First-principles data

[DFT (r2SCAN)] NbPd9Bi2 (P4/mmm): unit cell volume (Z = 1) = 200.9 Å³